Calculated properties

BaSr2Si3O9 in R3m
functional: DFT (PBEsol)
volume of the unit cell (hexagonal axes, Z = 3): 500.6 Å³

SrBeSi5 in P21/c
functional: r2SCAN meta-GGA
volume of the conventional unit cell (Z = 4): 526.1 Å³

W-Ru-Ni compound W₂Ru₃Ni in No. 8
functional: MACE-MPA-0 (machine-learned potential)
cell volume V: 171.1 Å³
number of atoms in the cell: 12

YSiF in No. 63
functional: r2SCAN meta-GGA
unit cell volume (12 atoms): 198.6 Å³
volume per atom: 16.55 Å³